Computed values

Silicon on the nitrogen site paired with germanium on the silicon site in beta-Si3N4 in #176 was studied in HSE06 (remark: Ge_Si–Si_N(0) can rearrange into a lower defect; Ge_Si–Si_N can rearrange into a lower defect), where its metastable transition level above valence band (0/-1) equals 2.16 eV and its metastable transition level below conduction band (0/-1) equals 3.61 eV.

Within r2SCAN, Nb2Pd3Cu in P4/mmm is found to have an interband ε2 (0.5 eV) of 90, an interband ε2 (0.75 eV) of 77, an interband ε2 (1 eV) of 50, an interband ε2 (1.25 eV) of 36, an interband ε2 (1.5 eV) of 36 and an interband ε2 (2 eV) of 22.

the tantalum manganese boride TaMn2B4 in #71 was studied in r2SCAN, where its sizes of spin moments (with spin-orbit coupling, Mn) equals 2.34 μB and its net spin moment (with spin-orbit coupling) equals 4.63 μB per formula unit.

Rubidium on the dysprosium site in rubidium dysprosium oxide RbDyO2 in #166 was studied in r²SCAN with HSE06 band edges (remark: further charges may be stable), where its zero phonon line (electron capture at charge -1) equals 3.41 eV, its relaxation energy (electron capture at charge -1) equals 1.01 eV, its mean phonon energy (electron capture at charge -1) equals 35 meV, its lower bound on the Huang Rhys factor (electron capture at charge -1) equals 28.8, its classical barrier to nonradiative capture (electron capture at charge -1) equals 1.42 eV and its emission peak if radiative (electron capture at charge -1) equals 2.40 eV.

Within r2SCAN, CrRh4IrGa2 in P4/mmm is found to have a states at the Fermi level of 0.52 per eV per atom.

Ga5P3Te3 in Pmm2 (at 300 K) was studied in r²SCAN+rVV10, where its median speed (heat carriers along the best direction) equals 1.5 km/s and its median lifetime (heat carriers along the best direction) equals 27 ps.

Within r2SCAN, the Y-Ir-Au-Al compound Y2IrAu3Al4 in #115 is found to have an electrons per atom (filled shells, Y 4d) of 2.0, a band centre from the Fermi level (filled shells, Y 4d) of -2.46 eV, an electrons per atom (filled shells, Ir 5d) of 8.2, a band centre from the Fermi level (filled shells, Ir 5d) of -2.86 eV, an electrons per atom (filled shells, Au 5d) of 9.5 and a band centre from the Fermi level (filled shells, Au 5d) of -5.88 eV.

Within DD-RSH-CAM, S on O's site in monoclinic HfO2 in P21/c (site 4e at 0.43 0.17 0.66) (remark: further charges may be stable) is found to have a transition level above valence band (+4/+2) of 2.26 eV, a transition level below conduction band (+4/+2) of 4.60 eV, a transition level above valence band (+2/0) of 2.79 eV, a transition level below conduction band (+2/0) of 4.08 eV, a transition level above valence band (0/-2) of 6.26 eV and a transition level below conduction band (0/-2) of 0.60 eV.

Within r2SCAN, the Ag-Zn compound Ag4Zn3 in #139 is found to have a volume of 15.8 Å³/atom.

Within LDA, the silver copper selenide Ag3CuSe2 in #155 is found to have a density of states within about 0.2 eV of the Fermi level of 0.063 states/eV per atom.

The (190) surface of Mg2AgB3 in Cmcm was studied in r2SCAN, where its surface energy equals 1.24 J/m2.

Within r²SCAN+rVV10, the GaF3 (10-14) (R-3c)/HfO2 (110) (Pca21) interface, fit 3 is found to have a work of separation of 2.54 J/m², a shortest distance across of 1.89 Å and an interface dipole of 4.26 eV.

Within r2SCAN, the La-Y-Mg compound LaYMg6 in #187 is found to have a resistivity times mean free path along worst axis of 22.9 ×10⁻¹⁶ Ω m².

Within r2SCAN, the Sr-La-Sn compound SrLa2Sn9 in #123 is found to have an elastic constant (C11) of 82.0 GPa, an elastic constant (C12) of 40.9 GPa, an elastic constant (C13) of 41.3 GPa, an elastic constant (C33) of 79.9 GPa, an elastic constant (C44) of 33.6 GPa and an elastic constant (C66) of 35.8 GPa.

the La-Y-Mn-Sn compound La2YMn4Sn4 in #71 was studied in PBEsol (remark: not the ground state), where its density of states within about 0.4 eV of the Fermi level equals 1.010 states/eV per atom, its spin polarisation near the Fermi level equals -40.79 % and its largest spin moment on one atom equals 3.212 μB.

Within r²SCAN+U, with HSE06's ε∞, the titanium oxide Ti3O5 in #9 is found to have a highest vibration at Γ, with the longitudinal shift of 810 cm⁻¹ and a largest principal refractive index of 2.61.

PbHClF2 in P21/m was studied in r2SCAN, where its electrons per atom (filled shells, Pb 6s) equals 2.0, its band centre from the valence band top (filled shells, Pb 6s) equals -4.98 eV, its electrons per atom (filled shells, Pb 6p) equals 0.8, its band centre from the valence band top (filled shells, Pb 6p) equals -2.72 eV, its electrons per atom (filled shells, H 1s) equals 0.3 and its band centre from the valence band top (filled shells, H 1s) equals -6.97 eV.

Within r2SCAN, the Mg-Mo-Pt compound MgMoPt2 in #123 is found to have an absorption of a small sphere in water (400 to 700 nm) of 13 μm²/μm³ and an absorption of a small sphere in water (700 to 1350 nm) of 3.7 μm²/μm³.

the scandium rhodium silicide Sc2RhSi2 in #12 was studied in r2SCAN, where its interband ε2 (3 eV) equals 13 and its interband ε2 (5 eV) equals 9.6.

Within r2SCAN, the lanthanum copper germanide LaCuGe2 in #63 is found to have a unscreened plasma energy of free electrons of 3.62 eV, a least unscreened plasma energy over polarisations of 2.57 eV, a lowest plasmon of 14.56 eV, a plasmonic quality −ε1/ε2 at 633 nm of 0.08, a sunlight absorbed by an opaque piece of 42 % and a daylight through a 10 nm film of 24 %.

Within PBE0, Sr3Al2O6 in R-3 is found to have a volume of 15.3 Å³/atom.

CuInSe2 (110) (I-42d) covered by GaAs (110) (F-43m) was studied in r²SCAN+rVV10 with HSE06 band edges, where its valence offset (film less substrate) equals 0.24 eV.

Within r2SCAN, the vanadium tungsten manganese boride VW2MnB4 in #25 is found to have a magnetisation of 0.41 T and a spin polarisation at Fermi level of 8 %.

The (301) surface of Zr2N in P42/mnm was studied in PBEsol, where its work function equals 3.15 eV.